Calculated properties

* silver copper sulfide (space group Pnma), n-type conduction: r2SCAN + SOC (remark: The undoped crystal's own electrons and holes change the coefficient by 10 μV/K or more up to 10¹⁸ per cm³ at 600 K and up to 10¹⁹ at 900 K, and the second set's often at heavier doping and lower temperature too. Those values hang on the gap, and on giving electrons and holes the same relaxation time. r2SCAN usually makes a gap too narrow) thermoelectric power at 300 K and a carrier density of 1e+18 cm⁻³ -560 μV K⁻¹, thermoelectric power at 300 K and a carrier density of 1e+19 cm⁻³ -364 μV K⁻¹, thermoelectric power at 300 K and a carrier density of 1e+20 cm⁻³ -188 μV K⁻¹, thermoelectric power at 300 K and a carrier density of 1e+21 cm⁻³ -79 μV K⁻¹
* lithium triniobate (space group Cmcm), holes in the valence band: HSE06 + SOC (remark: The holes are so heavy that they may hop rather than move in bands, which the calculation assumes) thermoelectric power at 300 K and a carrier density of 1e+18 cm⁻³ 735 μV K⁻¹, thermoelectric power at 300 K and a carrier density of 1e+19 cm⁻³ 537 μV K⁻¹, thermoelectric power at 300 K and a carrier density of 1e+20 cm⁻³ 338 μV K⁻¹, thermoelectric power at 300 K and a carrier density of 1e+21 cm⁻³ 143 μV K⁻¹
* copper hafnium telluride Cu2HfTe3 (space group C2/m), n-type conduction: HSE06 + SOC thermoelectric power at 300 K and a carrier density of 1e+18 cm⁻³ -510 μV K⁻¹, thermoelectric power at 300 K and a carrier density of 1e+19 cm⁻³ -312 μV K⁻¹, thermoelectric power at 300 K and a carrier density of 1e+20 cm⁻³ -128 μV K⁻¹
* Cu2SrBaSe2F2 (space group P4mm), n-type conduction: r2SCAN + SOC thermoelectric power at 300 K and a carrier density of 1e+18 cm⁻³ -359 μV K⁻¹, thermoelectric power at 300 K and a carrier density of 1e+19 cm⁻³ -181 μV K⁻¹, thermoelectric power at 300 K and a carrier density of 1e+20 cm⁻³ -88 μV K⁻¹, thermoelectric power at 300 K and a carrier density of 1e+21 cm⁻³ -20 μV K⁻¹
* potassium erbium sulfide KErS2 (space group R-3m), holes in the valence band: r2SCAN + SOC thermoelectric power at 300 K and a carrier density of 1e+18 cm⁻³ 495 μV K⁻¹, thermoelectric power at 300 K and a carrier density of 1e+19 cm⁻³ 303 μV K⁻¹, thermoelectric power at 300 K and a carrier density of 1e+20 cm⁻³ 151 μV K⁻¹, thermoelectric power at 300 K and a carrier density of 1e+21 cm⁻³ 47 μV K⁻¹
* LaNbO4 (space group I41/a), holes: r2SCAN + SOC thermoelectric power at 300 K and a carrier density of 1e+18 cm⁻³ 777 μV K⁻¹, thermoelectric power at 300 K and a carrier density of 1e+19 cm⁻³ 579 μV K⁻¹, thermoelectric power at 300 K and a carrier density of 1e+20 cm⁻³ 381 μV K⁻¹, thermoelectric power at 300 K and a carrier density of 1e+21 cm⁻³ 186 μV K⁻¹
* barium titanium oxide Ba2Ti3O8 (space group C2/m), n-type conduction: HSE06 + SOC thermoelectric power at 300 K and a carrier density of 1e+18 cm⁻³ -712 μV K⁻¹, thermoelectric power at 300 K and a carrier density of 1e+19 cm⁻³ -514 μV K⁻¹, thermoelectric power at 300 K and a carrier density of 1e+20 cm⁻³ -318 μV K⁻¹, thermoelectric power at 300 K and a carrier density of 1e+21 cm⁻³ -132 μV K⁻¹
* BaCa6O17P4 (space group R-3m), holes in the valence band: HSE06 + SOC (remark: The holes are so heavy that they may hop rather than move in bands, which the calculation assumes) thermoelectric power at 300 K and a carrier density of 1e+18 cm⁻³ 813 μV K⁻¹, thermoelectric power at 300 K and a carrier density of 1e+19 cm⁻³ 614 μV K⁻¹, thermoelectric power at 300 K and a carrier density of 1e+20 cm⁻³ 415 μV K⁻¹, thermoelectric power at 300 K and a carrier density of 1e+21 cm⁻³ 211 μV K⁻¹